DFT results

crystal & space group & system & theory & result \\
\hline
cubic CsBaBi & F-43m & (110) surface plane & r2SCAN+rVV10 & surface IP 2.8 eV \\
orthorhombic MgGaF$_5$ & C222$_1$ & (130) surface plane, terminated by F over F and Ga, from the bulk band edges & HSE06 & surface IP 12.4 eV \\
trigonal aluminium arsenate & P3$_1$21 & (10-11) surface plane, terminated by a half-occupied layer of Al over AlO, from the bulk band edges & r2SCAN & surface IP 9.4 eV \\
triclinic NaAgNb$_4$Br$_4$F$_{24}$ & P-1 & (001) surface plane & r2SCAN+rVV10 & surface IP 9.0 eV \\
wurtz-stannite Ag$_2$HgGeS$_4$ & Pmn2$_1$ & (010) surface plane & r2SCAN & surface IP 5.6 eV \\
monoclinic Cd$_2$ZnTe$_3$ & Cc & (33-1) surface plane, terminated by Cd$_2$ZnTe$_3$ over Cd$_2$ZnTe$_3$, from the bulk band edges & HSE06 & surface IP 5.7 eV \\
Sb$_2$SSe$_2$ & - & ultrathin sheet & r2SCAN+D3(BJ) & IP 5.6 eV \\
monoclinic ZnNa$_{2}$B$_{6}$O$_{11}$(20$\bar{1}$) slab & C2/c, monoclinic & outermost layer half a layer of B, subsurface O, from the bulk band edges & HSE06 & surface IP 7.7 eV \\
tetragonal ZnInAlS$_4$ & I-4 & (100) surface plane & r2SCAN & surface IP 6.6 eV \\
tetragonal Al$_2$SnTe & I-42d & (101) surface plane, terminated by a half-occupied layer of Al over Te, from the bulk band edges & r2SCAN+rVV10 & surface IP 5.1 eV \\
tetragonal CdZnTe$_2$ & P-4m2 & (001) surface plane, terminated by a half-occupied layer of Zn over Te, from the bulk band edges & HSE06 & surface IP 5.5 eV \\
purpurite (manganic phosphate) & - & (110) surface plane, terminated by O over O and P, from the bulk band edges & r2SCAN+U & surface IP 8.9 eV \\